rhombohedral Cu3TaTe3Se (R3m, no. 160); DFT-r2SCAN; no: 2.916; refractive index for polarisation parallel to the c-axis: 2.829
β-KBiP2Se6; DFT-r2SCAN; refractive index for light polarized at θ = 10° from z and φ = 180° from x: 2.597; refractive index for light polarized at θ = 80° from z and φ = 0° from x: 2.719; nb: 2.849
orthorhombic CdBeS2 (Pna21, no. 33); DFT-r2SCAN; refractive index for light polarized along the a axis: 2.267; nb: 2.325; refractive index for polarisation parallel to the c-axis: 2.322
ZnHf(SO4)3 (R3c); DFT-r2SCAN; no: 1.613; refractive index for polarisation parallel to the c-axis: 1.597
tetragonal BiAlTeCl4 (I-4, no. 82); DFT-r2SCAN; no: 1.993; refractive index for polarisation parallel to the c-axis: 1.976
trigonal ZnTa2O6 (P321, no. 150); DFT-r2SCAN; no: 2.234; refractive index for polarisation parallel to the c-axis: 2.361
Ge2SeS3 (Cm); r2SCAN and r2SCAN+rVV10; refractive index for light polarized at θ = 57° from z and φ = 180° from x: 1.952; refractive index for light polarized at θ = 33° from z and φ = 0° from x: 2.073; nb: 2.485